Simulation summary

* L12 PtFe3 [No. 221], neutral platinum vacancy, μ_Pt at the Pt-rich limit: r2SCAN meta-GGA unrelaxed formation energy 3.24 eV, change of net moment -0.2 μB
* Sn2Cu2Mg2Sr [No. 166]: r2SCAN meta-GGA states at the Fermi level 0.23 per eV per atom
* Ga6CuRuBa2 [No. 166]: r2SCAN meta-GGA reflectance (450 nm) 54 %, reflectance (550 nm) 57 %, reflectance (633 nm) 52 %, reflectance (650 nm) 52 %
* CaFe2O4-type strontium indate, oxygen vacancy, direct coordinates 0.48 0.25 0.28, Wyckoff symbol 4c: HSE06 hybrid DFT (remark: further charges may be stable) zero phonon line (hole capture at charge +1) 2.62 eV, relaxation energy (hole capture at charge +1) 0.91 eV, mean phonon energy (hole capture at charge +1) 45 meV, lower bound on the Huang Rhys factor (hole capture at charge +1) 20.3, classical barrier to nonradiative capture (hole capture at charge +1) 0.80 eV, emission peak if radiative (hole capture at charge +1) 1.71 eV
* Sc2Co3Ga [P-3m1], (01-12) surface: r2SCAN meta-GGA work function 4.0 eV
* ordered GeSe0.75S0.25 [No. 2], (-112) surface, terminated by 2 Se over Se: r2SCAN+rVV10 tensile surface stress averaged over directions 0.2 N/m
* ZrAuBa2Te5 [No. 36]: r2SCAN+rVV10 formation energy -1.3 eV per atom
* ordered Sr0.5Ca0.5RhIn2 [No. 38]: r2SCAN meta-GGA formation energy -0.6 eV per atom
* ilmenite CdSnO3 [R-3], (10-14) surface, ending in O over 2 O: r2SCAN meta-GGA filled surface states above valence top 0.46 eV, tensile surface stress averaged over directions 2.0 N/m
* Bi3InSn2Se8 [C2/m], Zr on Bi's site, site 2a at 0 0 0: r2SCAN+rVV10 with HSE06 band edges transition level above valence band (+1/0) 0.65 eV, transition level below conduction band (+1/0) 0.00 eV
* KNiGa2(PO4)3·2H2O [C2/c]: r2SCAN+U bulk modulus 77 GPa
* cubic ErNiSb(110)/orthorhombic LaYO3(001) interface: r2SCAN+rVV10 work of separation 1.97 J/m², shortest distance across 1.96 Å